Simulation summary

HfSi3C4 (P3m1, No. 156) by r2SCAN meta-GGA -> cell volume V (8 atoms) 93.16 Å³
Y2NiZnO6 (R-3) by DFT (PBEsol) -> unit cell volume (hexagonal axes) 317.8 Å³, number of atoms in the cell 30
Y3AuZn2 (P4/mmm, No. 123) by r²SCAN+SOC -> cell volume 136.1 Å³, number of atoms in the cell 6
BaPbAl4S8 (P422, No. 89) by DFT (PBEsol) -> unit-cell volume (14 atoms) 330.8 Å³, volume per atom 23.63 Å³
YAlGa6N8 (C2/m) by GFN1-xTB (tight binding) -> volume of the conventional unit cell 343.5 Å³, number of formula units Z 2, volume per atom 10.74 Å³
Nb3OsO (Im-3, No. 204) by r2SCAN meta-GGA -> unit cell volume 591.6 Å³, number of formula units Z 8
V3S2 (I4/mmm, No. 139) by optB88-vdW -> conventional cell volume (10 atoms) 149.3 Å³
ZnGeN2 (R3m, No. 160) by DFT (PBEsol) -> unit cell volume (hexagonal axes) 140.0 Å³, number of atoms in the cell 12
AgAlS2 (Amm2, No. 38) by SevenNet-l3i5 (machine-learned potential) -> unit-cell volume (Z = 8) 702.1 Å³, volume per atom 21.94 Å³
SbBr3 (R-3, No. 148) by r²SCAN+D3(BJ) -> volume of the unit cell (hexagonal axes) 853.8 Å³, number of formula units Z 6
Pd4As3Se5 (R3, No. 146) by r²SCAN+rVV10 -> volume of the unit cell (hexagonal axes) 694.1 Å³, number of formula units Z 3
YCo2B2C (I4/mmm, No. 139) by SevenNet-0 (machine-learned potential) -> volume of the unit cell 129.5 Å³, number of atoms in the cell 12, volume per atom 10.79 Å³
rocksalt CaTe (Fm-3m, No. 225) by SOGGA -> volume of the unit cell (Z = 4) 247.4 Å³
Hf2ZrSe4S2 (Cm, No. 8) by mBEEF -> unit cell volume (Z = 2) 457.2 Å³
ScGaAlInO6 (R3, No. 146) by r2SCAN meta-GGA -> unit cell volume (hexagonal axes, Z = 3) 317.2 Å³, volume per atom 10.57 Å³
SrZrP2O8 (C2/m, No. 12) by r²SCAN+D3(BJ) -> unit cell volume 329.9 Å³, number of formula units Z 2, volume per atom 13.75 Å³